DFT results

formula	space group	system	method	result
Ga7IrBa2	P-4m2	-	DFT-r2SCAN	DOS at the Fermi level 0.37 per eV per atom
C18H18Br2N2O2	P-1	-	r2SCAN+rVV10	n(C 2p) per atom summed over filled states 2.7; VBM-referenced center of mass of the occupied C 2p partial DOS -4.94 eV; n(H 1s) per atom summed over filled states 0.7; VBM-referenced center of mass of the occupied H 1s partial DOS -5.69 eV; n(O 2p) per atom summed over filled states 4.7; VBM-referenced center of mass of the occupied O 2p partial DOS -3.24 eV
KIn4	I4/mmm	-	r2SCAN+rVV10	compression modulus 35 GPa
VSrKO4	Pnma	-	DFT-r2SCAN	average Bader volume of K 18.3 Å^3; average Bader volume of Sr 16.9 Å^3; average Bader volume of V 7.3 Å^3; average Bader volume of O 16.3 Å^3
CrSc3Na3O8	R-3m	-	r2SCAN+U	ΔHf -2.9 eV atom⁻¹
BiIn6La	Cmmm	-	DFT-r2SCAN	plasma frequency ωp 5.49 eV; rms Fermi velocity ⟨v_F²⟩^(1/2) 7.74 ×10⁵ m/s; product of electrical resistivity ρ and carrier mean free path λ 13.6 ×10⁻¹⁶ Ω m²; ωp,min 5.22 eV; largest intraband plasma frequency 5.71 eV; ρλ product along the best axis 12.6 ×10⁻¹⁶ Ω m²
FePtO2	R-3m	(11-20) surface, 6.9 Å thick	DFT-HSE06	magnetic moment 1.2 Bohr magnetons per atom
ZrSnO3	Amm2	-	DFT-r2SCAN	conduction-band effective mass 0.37 m_e